Computed values

When triclinic C2H9N4O5P (P-1) is calculated with r2SCAN+rVV10, the carbon 2p occupation number per atom is 1.8, the mean energy of the filled carbon 2p states measured from the valence band edge is -6.02 eV, the hydrogen 1s occupation number per atom is 0.5, the mean energy of the filled hydrogen 1s states measured from the valence band edge is -7.39 eV, the phosphorus 3p occupation number per atom is 1.1 and the mean energy of the filled phosphorus 3p states measured from the valence band edge is -5.31 eV.